Crystal & Space group & System & Method & Remark & Result & measured \\
\hline
CuIn5S8 & C2 & at 300 K & r2SCAN & - & size of cubic forces relative to harmonic forces in per cent for classical thermal motion 20; percentage contribution of four-phonon processes to the scattering of heat-carrying phonons 14; Wigner coherence term as a percentage of total κ$_L$ 2 & - \\
Ti4RuPd & P4/mmm & -2% biaxial strain in the (001) plane & PET-MAD-S 1.6 (machine-learned potential) & - & volume 15.5 A^3/atom & - \\
Er2CI2 & P-3m1 & - & r2SCAN+D4 & - & density ρ 7.54 g/cc; E$_{hull}$ (compound itself excluded from the hull) -14 meV atom⁻¹ & - \\
WSeS & P-3m1 & - & r2SCAN + spin-orbit coupling & The undoped crystal's own electrons and holes change the coefficient by 10 μV/K or more up to 10¹⁸ per cm³ at 600 K and up to 10¹⁹ at 900 K, and the second set's often at heavier doping and lower temperature too. Those values hang on the gap, and on giving electrons and holes the same relaxation time. r2SCAN usually makes a gap too narrow. HSE06 gives these bands a gap of 0.96 eV & Seebeck coefficient S (undoped, DOS scattering, 600 K) -202 μV K⁻¹; Seebeck coefficient S (undoped, DOS scattering, 900 K) -169 μV K⁻¹ & - \\
monoclinic Co$_4$Ti$_3$As$_4$ & Pm & - & HSE06 & - & calculated band gap 0.00 eV & - \\
monoclinic In$_4$B & P2/m & - & r2SCAN & - & density ρ 6.83 g/cc; energy of cohesion 3.09 eV per atom; density of states at the Fermi level 0.36 per eV per atom & - \\
orthorhombic AlZn$_2$Ru & Immm & - & r2SCAN & - & Re(ε) at 633 nm 8.3; imaginary part of the dielectric constant at a wavelength of 633 nm 18 & - \\
tetragonal Sn$_4$CuPt$_3$Ba$_2$ & P$\bar{4}$m2 & - & r2SCAN & - & volume-specific absorption cross-section σ$_{abs}$/V of a small sphere in H₂O (400–700 nm) 28 μm²/μm³; volume-specific absorption cross-section σ$_{abs}$/V of a small sphere in H₂O (700–1350 nm) 6.1 μm²/μm³ & - \\
trigonal ZnTlKCl$_6$ & P312 & - & r2SCAN+rVV10 & - & average Bader charge of K 0.87 e; average Bader charge of Tl 1.41 e; average Bader charge of Zn 1.24 e; average Bader charge of Cl -0.59 e & - \\
tetragonal Bi$_2$In & I4/mmm & - & r2SCAN+rVV10 & - & closest Bi–Bi contact distance 3.11 angstrom; closest In–Bi contact distance 3.22 angstrom & - \\
CsKCaBr4 & I4mm & - & r2SCAN+rVV10 & - & hole eff. mass (ab plane) 5.7 m_0; c-axis hole effective mass 2.5 m_0 & - \\
BaIrIn2 & Cmcm & (112) surface & r2SCAN & - & surface energy γ 0.75 J/m2 & - \\
orthorhombic Sn$_4$AuK$_3$ & Pmmn & - & r2SCAN & - & E$_{form}$ -0.39 eV per atom & - \\
triclinic Pb$_2$Ba$_7$Li$_2$P$_{12}$O$_{40}$ & P$\bar{1}$ & - & GW (G0W0@r2SCAN) & - & calculated band gap 6.93 eV & - \\
monoclinic SnAgTeO$_6$ & C2/c & - & r2SCAN & - & B/G 2.29; compressional wave velocity 4.88 km s⁻¹; transverse sound velocity 2.57 km s⁻¹; Debye sound velocity v$_D$ 2.87 km s⁻¹; Debye temperature θ$_D$ 364 K; minimum lattice contribution to the thermal conductivity 1.0 W m⁻¹ K⁻¹ & - \\
KBe2BO3F2 & R32 & -0.75% biaxial strain in the (10-10) plane & r2SCAN & - & c 18.39 angstrom; density ρ 2.470 g/cc; mean nearest-neighbour distance 1.586 angstrom; smallest first-neighbour distance of fluorine 1.520 angstrom; distance from F to its farthest first-shell neighbor 1.520 angstrom; strain perpendicular to the (10$\bar{1}$0) plane 0.281 % & unstrained KBe2BO3F2 (R32): a = 4.427, c = 18.744 Å, density 2.4 g/cm³ (single crystal) \\